Calculated properties

Formula & Space group & Theory & Result \\
\hline
tetragonal NdNi2As2 & P4/nmm & DFT (r2SCAN) & conventional cell volume (10 atoms) 164.9 Å³ \\
monoclinic Y2In3PaTe6 & C2/m & r²SCAN+rVV10 & unit cell volume 805.0 Å³; number of atoms in the cell 24 \\
Cs4Se2Te3S & P1 & DFT (r2SCAN) & cell volume (10 atoms) 435.1 Å³; volume per atom 43.51 Å³ \\
tetragonal BaAl2GeSi & I4mm & DFT (r2SCAN) & volume of the conventional unit cell (Z = 2) 234.5 Å³ \\
monoclinic TaNbCSe2 & C2/m & DFT (LDA) & cell volume (20 atoms) 331.6 Å³ \\
tetragonal HfZr2TiS8 & P-42m & MACE-MPA-0 (machine-learned potential) & conventional cell volume 243.7 Å³; number of atoms in the cell 12 \\
orthorhombic SiGa & Amm2 & DFT (PBEsol) & unit-cell volume 261.6 Å³; number of atoms in the cell 16 \\
tetragonal K2TaAlO6 & I4/mmm & r²SCAN+D3(BJ)-ATM+SOC & volume of the unit cell (20 atoms) 236.5 Å³ \\
monoclinic Cd3Ni3Sb4O16 & P21/c & r²SCAN+U & unit-cell volume (Z = 2) 627.6 Å³ \\
monoclinic CuCm4O7 & C2/m & DFT (r2SCAN) & cell volume V (24 atoms) 337.0 Å³ \\
Sb2N4Se3S & Cm & rVV10 & unit cell volume (20 atoms) 506.4 Å³ \\
FeAg & R-3m & MACE-MPA-0 (machine-learned potential) & conventional cell volume (hexagonal axes) 90.69 Å³; number of atoms in the cell 6 \\